SnPtSe4, nanosheet, in-plane strain: +2%, biaxial
functional: PET-MAD-S 1.6 (machine-learned potential)
lowest zone-center optical phonon frequency (negative if imaginary): 77.45 cm-1

NaHF2 (R-3m, no. 166), at 2 gigapascals
functional: LDA
lowest zone-center optical phonon frequency (negative if imaginary): 184.2 cm-1

HfMo3N4 (P-6m2)
functional: r²SCAN
lowest zone-center optical phonon frequency (negative if imaginary): 80.64 cm-1

D022 NbAl3
functional: PET-MAD-S 1.6 (machine-learned potential)
lowest zone-center optical phonon frequency (negative if imaginary): 184.1 cm-1

Ga3AlAs4 (P3m1, no. 156), under uniaxial strain of +2.4% in the [0001] direction
functional: r²SCAN
lowest zone-center optical phonon frequency (negative if imaginary): 56.12 cm-1

GaAl2P2As (I-4m2)
functional: GGA-PBEsol
lowest zone-center optical phonon frequency (negative if imaginary): 91.36 cm-1
direction-averaged lattice contribution to the thermal conductivity at 300 K: 37.78 W m⁻¹ K⁻¹
phonon thermal conductivity perpendicular to the c-axis at 300 K: 42.56 W m⁻¹ K⁻¹
direction-averaged lattice contribution to the thermal conductivity at 300 K with every element isotopically pure: 38.54 W m⁻¹ K⁻¹
average high-frequency dielectric constant: 9.563
polarization-averaged long-wavelength refractive index: 3.092

HfTi2N3 (I4/mmm)
functional: GGA-PBEsol
lowest zone-center optical phonon frequency (negative if imaginary): 162.2 cm-1
phonon resistivity ρph perpendicular to c at T = 300 K: 19.60 micro-ohm cm
c-axis ρe-ph at 300 K: 44.55 micro-ohm cm
electron-phonon interaction constant lambda: 0.760
300 K electron mean free path: 3.625 nm

δ-TiH2
functional: GGA-PBE
lowest zone-center optical phonon frequency (negative if imaginary): 1108 cm-1